Calculated properties

crystal  space group  theory  conventional cell volume (10 atoms) [Å³]
Mg4AgGa5  P4/mmm  GGA-PBEsol  179.9